DFT results

formula & symmetry & functional & remark & result \\
\hline
KHI$_{2}$ & Pmn2$_{1}$ & r²SCANh & - & unit cell volume 311.1 Å³; number of formula units Z 2; volume per atom 38.89 Å³ \\
YNbO$_{4}$ & F$\bar{4}$3m & r²SCAN+D3(BJ)-ATM & - & unit cell volume (Z = 4) 768.6 Å³ \\
C$_{6}$H$_{16}$ClIN$_{2}$Zn & C2/c & r²SCAN+D4 & - & unit cell volume 2311 Å³; number of atoms in the cell 216; volume per atom 10.70 Å³ \\
GaN & P6$_{3}$/mmc & DFT-LDA & - & unit cell volume (Z = 2) 58.90 Å³; volume per atom 14.73 Å³ \\
MgZn$_{3}$O$_{4}$ & Cmmm & PET-OMat-S (machine-learned potential) & - & unit cell volume 161.3 Å³; number of atoms in the cell 16; volume per atom 10.08 Å³ \\
TaCoAg & Cmcm & EAM (force field) & doubtful: it relaxed to a cell whose proportions differ from the given one's by over 8% & unit cell volume 185.3 Å³; number of atoms in the cell 12 \\
PbHgSe2 & P3m1 & SevenNet-l3i5 (machine-learned potential) & - & unit cell volume (Z = 1) 141.7 Å³; volume per atom 35.42 Å³ \\
Ag2TiSeTe2 & Cmc21 & PET-MAD-S 1.6 (machine-learned potential) & - & unit cell volume (24 atoms) 708.5 Å³ \\